Simulation summary

According to DFT (LDA), FeS6F2 in No. 2 (ferromagnetic order) (remark: doubtful: the gap is so narrow that the bands may be inverted) has a hole effective mass m_h* harmonically averaged over directions of 3.204 m_e. At the DFT-r2SCAN level, barium zirconium silicide (BaZr4Si2) in No. 136 shows a cell volume per atom of 24.2 Å³/atom.